Computed values

| compound | symmetry | system | functional | remark | result |
|---|---|---|---|---|---|
| monoclinic GaY3Se2 | C2/m | - | DFT (r2SCAN) | - | shear modulus of elasticity 41 GPa; Young's modulus 103 GPa |
| Nd(NO3)(SO4)·3H2O | P21/m | - | r2SCAN+rVV10 | 4f levels left out | E_hull 0.0 meV/atom; theoretical density 3.14 g/cm3 |
| monoclinic Mo2RuNaO8 | C2/m | - | r2SCAN+U | - | V_zz(Na) 0.70 ×10²¹ V/m²; η_Q(Na) 0.87; Na NQCC (absolute value) 1.75 MHz; highest pure quadrupole resonance frequency of sodium 0.978 MHz; V_zz(Ru) -19.1 ×10²¹ V/m²; η_Q(Ru) 0.00 |
| monoclinic BiCe2Rb3Te6 | C2/m | - | r2SCAN+rVV10 | - | conduction-band density-of-states effective mass 15 m_0; N_c at 300 K 1.5e+21 per cm³; energy of the next same-spin conduction band above the lowest conduction band 0.00 eV; absolute energy difference between the majority- and minority-spin conduction band edges 0.55 eV; m_dh* 17 m_0; N_v at 300 K 1.8e+21 per cm³ |
| hexagonal MoCrS4 | P-6m2 | T/K = 300 | r2SCAN+rVV10 | - | median mean free path of heat carriers 130 nm; median group velocity v_g of the heat carriers 3.8 km s⁻¹; median lifetime of heat-carrying phonons 25 ps |
| zircon-type LuPO4 | I41/amd | - | DFT (r2SCAN) | - | in-plane (ab) electron effective mass 0.47 m_0; conduction-band effective mass along c 0.51 m_0 |
| cubic Pd3LaSe4 (210) | Pm-3n | - | DFT (r2SCAN) | - | surface energy γ 0.77 J/m^2 |
| orthorhombic CrSrRbF6 | Imma | - | r2SCAN+U | - | formation energy per atom -3.47 eV/atom |
| PuPd | Pnma | - | DFT (r2SCAN) | - | reflectance at 450 nm 47 %; reflectance at 550 nm 53 %; reflectance at 633 nm 54 %; reflectance at 650 nm 55 % |
| Ta4Co2C | Fd-3m | - | r2SCAN + SOC | - | spin contribution to the magnetization 0.39 T |
| Ag8GaAl2 | C2/m | - | DFT (r2SCAN) | - | formation energy per atom -0.02 eV/atom |
| monoclinic FeSbSe | P21/c | - | GW (G0W0 from r2SCAN) | - | calculated E_gap 0.78 eV |